Compound; Symmetry; Functional; Result
RuSi2; P4/mmm; PBEsol+DMFT; Sommerfeld coefficient γ 1.944 mJ/(mol K²)
Pd9InSb2; P4/mmm; r²SCAN; "formation energy relative to the convex hull 21 meV per atom; cohesive energy 4.13 eV atom⁻¹; density of states at the Fermi level 0.33 per eV per atom; bare linear specific-heat coefficient γb 9.4 mJ/(mol K²); ρ_calc 11.29 g/cc; ΔHf (incl. SOC) -0.425 eV atom⁻¹"
ScAgSn; P-62m; r²SCAN, harmonic; "upper edge divided by lower edge of the lowest-frequency gap in the r2SCAN phonon spectrum (set to 1 without a gap) 1; r2SCAN ZPE 24.5 meV per atom; phonon entropy at 298 K calculated with r2SCAN 117.9 J/(mol K)"
Nb7B4C4; Immm; r²SCAN; "entropy of lattice vibrations at 50 K 6 J/(mol K); entropy of lattice vibrations at 100 K 44 J/(mol K); entropy of lattice vibrations at 200 K 142 J/(mol K); entropy of lattice vibrations at 298 K 234 J/(mol K); entropy of lattice vibrations at 600 K 448 J/(mol K); entropy of lattice vibrations at 1000 K 628 J/(mol K)"